{"formula": "PbScF₅", "sg": "No. 129", "xc": "HSE06", "theoretical least direct gap [eV]": 6.82}
{"formula": "KRuO3", "sg": "Pm-3m", "xc": "r2SCAN", "net moment [μB per atom]": 0.00}
{"formula": "KNa3Br4", "sg": "Pm-3m", "xc": "LDA", "theoretical band gap [eV]": 3.87}
{"formula": "GaAl₂BN₄", "sg": "No. 121", "case": "biaxially strained by +1.6% in the (100) plane, cell otherwise fixed", "xc": "rVV10", "hole mass (harmonic mean over directions) [m_e]": 0.587}